Calculated properties

Crystal  Symmetry  Method  Remark  Result
CdScS2  No. 166  HSE06  without LO-TO splitting  maximum zone-center phonon frequency (no LO-TO splitting) 326 cm^-1
Ag2AuZn5  No. 139  r2SCAN  -  compression modulus 112 GPa